Simulation summary

compound; space group; system; lab value; method; remark; result
BaIn2Si3O10; P21/m; -; -; DFT (r2SCAN); -; "heat capacity at 50 K and constant volume 46 J/(mol K); heat capacity at 100 K and constant volume 117 J/(mol K); heat capacity at 200 K and constant volume 214 J/(mol K); heat capacity at 298 K and constant volume 274 J/(mol K); heat capacity at 600 K and constant volume 352 J/(mol K); heat capacity at 1000 K and constant volume 381 J/(mol K)"
KNa₄Ca₄(AsO₄)₄F; I4̄, No. 82; -; -; PBEsol, quasi-harmonic to first order, at constant pressure, with the electrons' part, if any; -; molar heat capacity Cp at 300 K using the PBEsol functional 612 J/(mol K)
V₄SiC₂S; P6̄m2, No. 187; -; -; DFT (r2SCAN); -; "ΔE_hull 106 meV/atom; cohesive energy 5.89 eV/atom; electronic density of states at the Fermi level N(EF) 0.55 per eV per atom; γ_bare 10.40 mJ/(mol K²); crystal density 5.33 g/cm³"
Ca2CrN2; C2/m; -; -; PBEsol+DMFT; -; electronic specific-heat coefficient γ 6.880 mJ/(mol K²)
Ni3(BO3)2; Pnnm; -; -; r²SCAN+U; -; "heat capacity at 50 K and constant volume 14 J/(mol K); heat capacity at 100 K and constant volume 60 J/(mol K); heat capacity at 200 K and constant volume 135 J/(mol K); heat capacity at 298 K and constant volume 178 J/(mol K); heat capacity at 600 K and constant volume 235 J/(mol K); heat capacity at 1000 K and constant volume 258 J/(mol K)"
Ti3Al; P63/mmc; -; linear thermal expansion coefficient = 12 10⁻⁶/K (296 to 1273 K), linear thermal expansion coefficient = 12 10⁻⁶/K (D0_19); DFT (PBEsol); -; "lowest zone-center optical phonon frequency (negative if imaginary) 143.5 cm-1; average linear thermal expansion coefficient at 300 K 7.960 10⁻⁶/K; linear thermal expansion coefficient perpendicular to the c axis at 300 K 7.776 10⁻⁶/K; linear thermal expansion coefficient parallel to the c axis at 300 K 8.329 10⁻⁶/K; macroscopic Grüneisen parameter at 300 K 1.254; isobaric heat capacity at 300 K 90.60 J/(mol K)"
Nb3Ge; I-4; -; "Nb3Ge (β-W type, Pm-3n): density = 8.47 g/cm³ (X-ray density); Nb3Ge (amorphous): Sommerfeld coefficient = 4 ×10⁻⁴ k_B/K per atom (low-temperature specific heat)"; DFT (r2SCAN); -; "ΔE_hull 36 meV/atom; cohesive energy 6.14 eV/atom; electronic density of states at the Fermi level N(EF) 0.64 per eV per atom; γ_bare 6.08 mJ/(mol K²); crystal density 8.33 g/cm³"
MoSnO₂; P3m1, No. 156; -; -; PBEsol+DMFT; -; electronic specific-heat coefficient γ 4.340 mJ/(mol K²)
CuMnNpS₄; Imma, No. 74; -; -; DFT (r2SCAN); -; "ΔE_hull 70 meV/atom; cohesive energy 4.49 eV/atom; electronic density of states at the Fermi level N(EF) 0.27 per eV per atom; γ_bare 4.55 mJ/(mol K²); crystal density 5.58 g/cm³; formation energy with SOC -1.159 eV/atom"
nadorite (PbSbO₂Cl); -; -; -; DFT (r2SCAN); -; "S_vib(50 K) 24.5 J/(mol K); S_vib(100 K) 62.0 J/(mol K); S_vib(200 K) 120.0 J/(mol K); S_vib(298 K) 161.5 J/(mol K); S_vib(600 K) 242.5 J/(mol K); S_vib(1000 K) 305.0 J/(mol K)"
ZrNbVN₃; P6₃22, No. 182; -; -; PBEsol+DMFT; -; electronic specific-heat coefficient γ 19.140 mJ/(mol K²)
V; Pm3̄n, No. 223; (001) face, 8.9 Å thick; -; PBEsol+DMFT; -; electronic specific-heat coefficient γ 6.400 mJ/(mol K²)
MnP-type PdGe; -; -; -; DFT (r2SCAN); -; "heat capacity at 50 K and constant volume 16.4 J/(mol K); heat capacity at 100 K and constant volume 34.6 J/(mol K); heat capacity at 200 K and constant volume 45.2 J/(mol K); heat capacity at 298 K and constant volume 47.6 J/(mol K); heat capacity at 600 K and constant volume 49.4 J/(mol K); heat capacity at 1000 K and constant volume 49.6 J/(mol K)"
wolframite-type ScTaO4; P2/c; -; -; DFT (r2SCAN); -; "S_vib(50 K) 5.4 J/(mol K); S_vib(100 K) 22.8 J/(mol K); S_vib(200 K) 66.6 J/(mol K); S_vib(298 K) 106.2 J/(mol K); S_vib(600 K) 195.0 J/(mol K); S_vib(1000 K) 267.6 J/(mol K)"
AuPbSb; P6₃mc, No. 186; -; -; r²SCAN+rVV10; -; "ΔE_hull 0.0 meV/atom; cohesive energy 3.30 eV/atom; electronic density of states at the Fermi level N(EF) 0.22 per eV per atom; γ_bare 1.56 mJ/(mol K²); crystal density 10.82 g/cm³; formation energy with SOC -0.031 eV/atom"
YPt₅Ga₂; Immm, No. 71; -; -; DFT (r2SCAN); -; "ΔE_hull 84 meV/atom; cohesive energy 5.60 eV/atom; electronic density of states at the Fermi level N(EF) 0.38 per eV per atom; γ_bare 7.12 mJ/(mol K²); crystal density 14.61 g/cm³; formation energy with SOC -0.789 eV/atom"
β-CoGa; -; -; -; PBEsol+DMFT; -; electronic specific-heat coefficient γ 3.748 mJ/(mol K²)
NbRu₃Co₂; P6̄m2, No. 187; -; -; PBEsol+DMFT; -; electronic specific-heat coefficient γ 44.274 mJ/(mol K²)
Ag₅Zn₈ with gold occupying 2 out of 10 silver sites and gallium occupying 3 out of 16 zinc sites; -; -; -; DFT (r2SCAN); -; "relative volume of formation -2.25 %; formation energy -0.0349 eV/atom; E_hull (compound itself excluded from the hull) 0.044 eV/atom"
Yb; P63/mmc; -; "Yb (Fm-3m): Sommerfeld coefficient = 2.9 mJ/(mol K²); Yb (fcc, Fm-3m): cohesive energy = 1.6 eV per atom; Yb (phase not stated): density = 6.9654 g/cm³ (cubic, low-temperature form)"; DFT (r2SCAN); -; "ΔE_hull 28 meV/atom; cohesive energy 2.02 eV/atom; electronic density of states at the Fermi level N(EF) 1.11 per eV per atom; γ_bare 2.62 mJ/(mol K²); crystal density 8.23 g/cm³; formation energy with SOC 0.000 eV/atom"
CaAu₂Sb; Pmmm, No. 47; -; -; DFT (r2SCAN); -; "ΔE_hull 95 meV/atom; cohesive energy 3.47 eV/atom; electronic density of states at the Fermi level N(EF) 0.21 per eV per atom; γ_bare 2.00 mJ/(mol K²); crystal density 9.90 g/cm³; formation energy with SOC -0.596 eV/atom"
a-SiO₁.₃₈₁N₀.₄₁₃; -; -; -; r²SCAN+rVV10; "a learned potential made the glass; the cells have voids"; "vibrational entropy at 300 K 1.50 k_B per atom; zero-point vibrational energy (ZPVE) 107 meV/atom"
LiNiUSe₃; P2₁/m, No. 11; -; -; DFT (r2SCAN); -; "ΔE_hull 46 meV/atom; cohesive energy 4.38 eV/atom; electronic density of states at the Fermi level N(EF) 0.41 per eV per atom; γ_bare 5.82 mJ/(mol K²); crystal density 7.01 g/cm³; formation energy with SOC -1.171 eV/atom"
Ag₉InGa₂; P4/mmm, No. 123; -; -; DFT (r2SCAN); -; "ΔE_hull 32 meV/atom; cohesive energy 2.82 eV/atom; electronic density of states at the Fermi level N(EF) 0.31 per eV per atom; γ_bare 8.9 mJ/(mol K²); crystal density 9.73 g/cm³"